1. La4IrZn3 in P4/mmm: BEEF-vdW volume of the conventional unit cell (Z = 1) 208.8 Å³
2. Sr2RhZn in R3m: r²SCAN+rVV10 volume of the conventional unit cell (hexagonal axes, Z = 3) 382.3 Å³, volume per atom 31.86 Å³
3. KClF2 in R-3m: PET-MAD-S 1.6+D3(BJ) (machine-learned potential) volume of the conventional unit cell (hexagonal axes, 12 atoms) 271.6 Å³
4. chalcopyrite zinc tin nitride in I-42d: r2SCAN volume of the conventional unit cell 215.8 Å³, number of atoms in the cell 16, volume per atom 13.49 Å³
5. SnSSe in C2/m: PBE+D3(BJ) volume of the conventional unit cell (12 atoms) 290.6 Å³
6. SrNiAl2 in R3m: PET-OMat-S (machine-learned potential) volume of the conventional unit cell (hexagonal axes) 267.0 Å³, number of atoms in the cell 12
7. ordered InP0.25Sb0.75 in Pmm2: PBE volume of the conventional unit cell 270.1 Å³, number of atoms in the cell 8
8. hcp tantalum in P6_3/mmc: RPBE volume of the conventional unit cell (2 atoms) 38.03 Å³, volume per atom 19.02 Å³
9. Mg2ZnN2 in C2/m: HSE06 volume of the conventional unit cell (Z = 4) 266.5 Å³
10. Mg2Si3 in Pnnm: PET-OMAD-S (machine-learned potential) volume of the conventional unit cell 188.4 Å³, number of formula units Z 2, volume per atom 18.84 Å³
11. Zn2GaMg in C2/m: HSE06 volume of the conventional unit cell 137.8 Å³, number of formula units Z 2
12. YTi2N3 in P-3m1: MACE-MPA-0 (machine-learned potential) volume of the conventional unit cell 66.11 Å³, number of atoms in the cell 6